PBEsol run on Fe2Al3Si [Fd-3m], Au replacing Fe, 1 in 8 finished: density of states N(E) averaged over approximately EF ± 0.4 eV = 0.558 states/eV per atom, spin polarization near the Fermi level = -4.31 %, total spin magnetic moment of the cell = 1.004 Bohr magnetons, largest local magnetic moment (spin contribution) = 0.191 Bohr magnetons
r²SCAN run on PdAl3 [Pnma] finished: density of states N(E) averaged over approximately EF ± 0.4 eV = 0.246 states/eV per atom
r2SCAN+rVV10 run on Ti3Cr3CN5 [P3m1], B replacing N (site 1 of 5), 1 in 20 (remark: not the ground state) finished: density of states N(E) averaged over approximately EF ± 0.4 eV = 0.358 states/eV per atom, spin polarization near the Fermi level = 38.94 %, largest local magnetic moment (spin contribution) = 2.584 Bohr magnetons
HISS run on AgTeF6 [Fm-3m], neutral F vacancy, 32-atom cell finished: density of states N(E) averaged over approximately EF ± 0.4 eV = 0.134 states/eV per atom
PBEsol run on La3Y3P2As4 [C2], +3% uniaxial strain along [010], other dimensions held finished: density of states N(E) averaged over approximately EF ± 0.4 eV = 0.161 states/eV per atom, energy difference ΔE with respect to the unstrained lattice = 9.445 meV atom⁻¹, uniaxial stress (+ tensile, − compressive) = 3.920 GPa
PBEsol run on CaLa2Si2 [P4/mbm], Ge replacing Si, 1 in 12 finished: density of states N(E) averaged over approximately EF ± 0.4 eV = 0.610 states/eV per atom
PBEsol run on ZrOs3B2 [P6/mmm] finished: density of states N(E) averaged over approximately EF ± 0.4 eV = 0.608 states/eV per atom, Γ-point frequency of the computational cell's topmost phonon branch = 736.6 1/cm
PBEsol run on VTaC2 [P4mm] finished: density of states N(E) averaged over approximately EF ± 0.4 eV = 0.465 states/eV per atom
optB88-vdW run on IrGe [P63/mmc] finished: density of states N(E) averaged over approximately EF ± 0.4 eV = 0.352 states/eV per atom
r2SCAN+rVV10 run on ordered In0.6Al0.4As [C2/m], neutral As vacancy (site 1 of 3), 30-atom cell finished: density of states N(E) averaged over approximately EF ± 0.4 eV = 0.309 states/eV per atom
LDA run on AgMgZn4 [P-6] finished: density of states N(E) averaged over approximately EF ± 0.4 eV = 0.208 states/eV per atom
MS-B86bl run on L12 AuCu3 [Pm-3m], In substituting for Cu, 1 in 24 finished: density of states N(E) averaged over approximately EF ± 0.4 eV = 0.306 states/eV per atom
PBEsol run on MgAgZn2S4 [Ama2] finished: density of states N(E) averaged over approximately EF ± 0.4 eV = 0.378 states/eV per atom, shear modulus (VRH average) = 17.31 GPa, Hill-averaged Young's modulus = 47.93 GPa, Poisson's ratio (Voigt–Reuss–Hill average) = 0.385, polycrystalline longitudinal sound velocity = 4.853 km/s, vt (polycrystal) = 2.100 km/s
PBEsol run on PdSn3P4 [Pc] finished: density of states N(E) averaged over approximately EF ± 0.4 eV = 0.280 states/eV per atom, ΔE relative to the I-42m configuration = 37.96 meV atom⁻¹
r²SCAN run on CuAu3Ag2In4Sn2 [Fmm2] (remark: doubtful) finished: density of states N(E) averaged over approximately EF ± 0.4 eV = 0.383 states/eV per atom
vdW-DF-cx run on Cu3Al4 [R-3m], Sn replacing Al (next to 6 Al and 6 Cu), 6.25% Sn finished: density of states N(E) averaged over approximately EF ± 0.4 eV = 0.316 states/eV per atom
PBEsol run on vanadium(II) oxide (VO) [R-3m], started as C2/m finished: density of states N(E) averaged over approximately EF ± 0.4 eV = 0.671 states/eV per atom, relative energy vs. the R-3m polymorph = 0.71 meV atom⁻¹
r²SCAN run on discandium carbide (Sc2C) [P-3m1], Ag replacing Sc, 1 in 18 finished: density of states N(E) averaged over approximately EF ± 0.4 eV = 0.636 states/eV per atom
PBEsol run on Cu2GeS3 [P31m], on the lattice of Cu2GeSe3 (remark: doubtful: a control may not isolate what it is meant to, or may not be quite as described) finished: density of states N(E) averaged over approximately EF ± 0.4 eV = 0.547 states/eV per atom
vdW-DF3-opt2 run on Hf6GaBi2 [P-62m] finished: density of states N(E) averaged over approximately EF ± 0.4 eV = 0.414 states/eV per atom
PBEsol run on Ta3Pd2 [I4/mmm] (remark: doubtful: it relaxed to a cell whose proportions differ from the given one's by over 8%) finished: density of states N(E) averaged over approximately EF ± 0.4 eV = 0.726 states/eV per atom
r2SCAN+rVV10 run on L21 MnCo2Sn, Bi replacing Sn, 1 in 8 finished: density of states N(E) averaged over approximately EF ± 0.4 eV = 0.479 states/eV per atom, spin polarization near the Fermi level = 9.44 %, largest local magnetic moment (spin contribution) = 3.481 Bohr magnetons
AM05 run on Au4In4BiSb [P-3m1], 1 + 1 superlattice finished: density of states N(E) averaged over approximately EF ± 0.4 eV = 0.414 states/eV per atom
r²SCAN run on Fe3NiSi4 [R3] finished: density of states N(E) averaged over approximately EF ± 0.4 eV = 0.371 states/eV per atom, spin polarization near the Fermi level = -29.81 %, largest local magnetic moment (spin contribution) = 0.767 Bohr magnetons